Calculated properties

[r2SCAN with HSE06 band edges] crystalline Hf₃ZrN₄ gate electrode on a-HfO₂ (remark: a learned potential made the glass; doubtful): barrier height Φ_Bp = 4.557 eV
[r2SCAN+rVV10] Br₆GeRbSb (P312, No. 149): Br-site V_zz = -19.8 ×10²¹ V/m², asymmetry parameter η of the Br EFG tensor = 0.71, magnitude of C_Q(Br) = 148 MHz, highest Br NQR frequency = 79.9 MHz
[PET-OMat-S (machine-learned potential)] BrCuITl (P3m1, No. 156): lowest optical-branch frequency at the BZ center (negative for an imaginary mode) = 18.99 cm-1
[DFT-HSE06] AgInMnTe₃ (P1, No. 1), -1.5% biaxial strain in the (100) plane: maximum local spin moment = 4.451 μB
[DFT-r2SCAN] NiGe on top of Ge (111): areal energy density of the interface = 1.05 J m-2
[r2SCAN+D3(BJ)-ATM] Pt4S3Se5 (Cm), sheet, 2 layers: cleaving energy = 0.3 J m-2
[r2SCAN+U] MnO₈RuSr₄ (P4/mmm, No. 123): Mn-site V_zz = 1.94 ×10²¹ V/m², asymmetry parameter η of the Mn EFG tensor = 0.35, magnitude of C_Q(Mn) = 15.5 MHz, highest Mn NQR frequency = 4.54 MHz, Ru-site V_zz = 7.35 ×10²¹ V/m², asymmetry parameter η of the Ru EFG tensor = 0.69
[r2SCAN+rVV10] chalcopyrite AgInTe₂: calculated E_g = 0.5 eV; vs observed: band gap = 0.95 eV (chalcopyrite)
[r2SCAN+D3(BJ)] HfNbSe₂Te₂ (P-3m1, No. 164), on the lattice of HfTiSe2Te2: lowest optical-branch frequency at the BZ center (negative for an imaginary mode) = 27.57 cm-1
[DFT-r2SCAN] Sr6ScGa(BO3)6 (R-3), at 300 K: κ_L ∥ a (within one 100 nm grain) = 1.9 W/m·K, b-axis lattice thermal conductivity of a single 100 nm grain = 1.9 W/m·K, lattice thermal conductivity along the c axis within a single 100 nm grain = 2.5 W/m·K
[SevenNet-0 (machine-learned potential)] CaN₂Zr (R-3m, No. 166): formation enthalpy = -1.5 eV/atom
[DFT-r2SCAN] Co₄TiW (F-43m, No. 216): saturation magnetisation μ_0M_s = 1.06 T, Fermi-level spin polarization = -23 %
[r2SCAN+rVV10 with HSE06 band edges] CsS₂Tm (R-3m, No. 166), vacant Cs site (remark: further charges may be stable): emission FWHM at room temperature for electron capture in charge state 0 = 0.41 eV
[SevenNet-l3i5 (machine-learned potential)] AuMn₂Zr₃ (110) (P4/mmm, No. 123), 8.9 Å film: surface energy σ = 1.3 J m-2
[r2SCAN+U shifted to the HSE06 gap] Co₂F₇K₃ (C2, No. 5): absorption threshold for vertical transitions at α = 1 μm⁻¹ = 6.11 eV, calculated offset of the absorption onset above the band gap = 1.01 eV, absorption threshold for vertical transitions at α = 10 μm⁻¹ = 7.23 eV, α_direct at λ = 589 nm = 0.00 per μm, ideal solar cell efficiency for a 0.5 μm thick absorber with direct absorption only = 0.0 %
[r2SCAN+SOC] AgGaP₂S₆ (C2, No. 5), holes: S (600 K, doping 1e+18 cm⁻³) = 695 μV/K, S (600 K, doping 1e+19 cm⁻³) = 497 μV/K, S (600 K, doping 1e+20 cm⁻³) = 304 μV/K, S (600 K, doping 1e+21 cm⁻³) = 132 μV/K